{"compound": "SrCu6Si4", "space_group": "No. 187", "method": "r²SCAN", "field gradient Vzz (Sr) [×10²¹ V/m²]": -2.42, "field gradient's asymmetry (Sr)": 0.00, "quadrupole coupling size (Sr) [MHz]": 17.8, "highest NQR line (Sr) [MHz]": 2.97}
{"compound": "Ti2MnCoPt2Ga2", "space_group": "No. 115", "method": "r²SCAN", "field gradient Vzz (Ti) [×10²¹ V/m²]": -0.71, "field gradient's asymmetry (Ti)": 0.27, "quadrupole coupling size (Ti) [MHz]": 4.25, "highest NQR line (Ti) [MHz]": 0.905, "field gradient's asymmetry (Mn)": 0.00}
{"compound": "Rb3NaMn2Br8", "space_group": "No. 164", "method": "r²SCAN+U+rVV10", "field gradient Vzz (Na) [×10²¹ V/m²]": -0.26, "field gradient's asymmetry (Na)": 0.00, "quadrupole coupling size (Na) [MHz]": 0.656, "highest NQR line (Na) [MHz]": 0.328, "field gradient Vzz (Mn) [×10²¹ V/m²]": -3.35, "field gradient's asymmetry (Mn)": 0.00}
{"compound": "Ba2SrTc2N6", "space_group": "No. 12", "method": "r²SCAN", "field gradient Vzz (Ba) [×10²¹ V/m²]": 6.91, "field gradient's asymmetry (Ba)": 0.33, "quadrupole coupling size (Ba) [MHz]": 39.4, "highest NQR line (Ba) [MHz]": 20.1, "field gradient Vzz (Sr) [×10²¹ V/m²]": -6.83, "field gradient's asymmetry (Sr)": 0.06}
{"compound": "K4Re2OCl10", "space_group": "I4/mmm", "method": "r²SCAN+rVV10", "field gradient Vzz (Re) [×10²¹ V/m²]": -27.5, "field gradient's asymmetry (Re)": 0.00, "quadrupole coupling size (Re) [MHz]": 1290, "highest NQR line (Re) [MHz]": 387, "field gradient Vzz (O) [×10²¹ V/m²]": 4.12, "field gradient's asymmetry (O)": 0.02}
{"compound": "BaPtPuS3", "space_group": "No. 63", "method": "r²SCAN", "field gradient Vzz (Ba) [×10²¹ V/m²]": -3.64, "field gradient's asymmetry (Ba)": 0.24, "quadrupole coupling size (Ba) [MHz]": 20.7, "highest NQR line (Ba) [MHz]": 10.5}
{"compound": "RbCe2Br6", "space_group": "No. 15", "method": "r²SCAN+U", "field gradient Vzz (Rb) [×10²¹ V/m²]": 1.36, "field gradient's asymmetry (Rb)": 0.92, "quadrupole coupling size (Rb) [MHz]": 4.39, "highest NQR line (Rb) [MHz]": 2.49}
{"compound": "Ba4AgN", "space_group": "No. 14", "method": "r²SCAN", "field gradient Vzz (Ag) [×10²¹ V/m²]": -8.00, "field gradient's asymmetry (Ag)": 0.42, "field gradient Vzz (N) [×10²¹ V/m²]": -0.50, "field gradient's asymmetry (N)": 0.25, "quadrupole coupling size (N) [MHz]": 0.245, "highest NQR line (N) [MHz]": 0.199}
{"compound": "Sc2CuAl3", "space_group": "No. 166", "method": "r²SCAN", "field gradient Vzz (Sc) [×10²¹ V/m²]": 0.47, "field gradient's asymmetry (Sc)": 0.00, "quadrupole coupling size (Sc) [MHz]": 2.50, "highest NQR line (Sc) [MHz]": 0.536, "field gradient Vzz (Cu) [×10²¹ V/m²]": 1.54, "field gradient's asymmetry (Cu)": 0.00}
{"compound": "La3CuZn2", "space_group": "No. 65", "method": "r²SCAN", "field gradient Vzz (Cu) [×10²¹ V/m²]": -1.64, "field gradient's asymmetry (Cu)": 0.58, "quadrupole coupling size (Cu) [MHz]": 8.74, "highest NQR line (Cu) [MHz]": 4.61, "field gradient Vzz (Zn) [×10²¹ V/m²]": 0.27, "field gradient's asymmetry (Zn)": 0.80}
{"compound": "YCoP", "space_group": "I41md", "method": "r²SCAN", "field gradient Vzz (P) [×10²¹ V/m²]": 1.64, "field gradient's asymmetry (P)": 0.33}
{"compound": "Mn2CuSn2", "space_group": "Pmma", "method": "r²SCAN", "field gradient Vzz (Cu) [×10²¹ V/m²]": 2.12, "field gradient's asymmetry (Cu)": 0.66, "quadrupole coupling size (Cu) [MHz]": 11.3, "highest NQR line (Cu) [MHz]": 6.03}
{"compound": "CaPd3Ga2", "space_group": "No. 191", "method": "r²SCAN", "field gradient Vzz (Ca) [×10²¹ V/m²]": 1.08, "field gradient's asymmetry (Ca)": 0.00, "quadrupole coupling size (Ca) [MHz]": 1.06, "highest NQR line (Ca) [MHz]": 0.228, "field gradient Vzz (Pd) [×10²¹ V/m²]": -6.19, "field gradient's asymmetry (Pd)": 0.06}
{"compound": "Y5In2Ge", "space_group": "No. 140", "method": "r²SCAN", "field gradient Vzz (In) [×10²¹ V/m²]": -8.85, "field gradient's asymmetry (In)": 0.92, "quadrupole coupling size (In) [MHz]": 165, "highest NQR line (In) [MHz]": 25.5, "field gradient Vzz (Ge) [×10²¹ V/m²]": 2.11, "field gradient's asymmetry (Ge)": 0.00}
{"compound": "SrGaF6", "space_group": "No. 166", "method": "r²SCAN", "field gradient Vzz (Sr) [×10²¹ V/m²]": 6.38, "field gradient's asymmetry (Sr)": 0.00, "quadrupole coupling size (Sr) [MHz]": 47.1, "highest NQR line (Sr) [MHz]": 7.85, "field gradient Vzz (Ga) [×10²¹ V/m²]": -1.87, "field gradient's asymmetry (Ga)": 0.00}
{"compound": "LiBa2AlSi2", "space_group": "No. 72", "method": "r²SCAN", "field gradient Vzz (Li) [×10²¹ V/m²]": 0.07, "field gradient's asymmetry (Li)": 0.35, "quadrupole coupling size (Li) [MHz]": 0.072, "highest NQR line (Li) [MHz]": 0.037, "field gradient Vzz (Ba) [×10²¹ V/m²]": 4.11, "field gradient's asymmetry (Ba)": 0.78}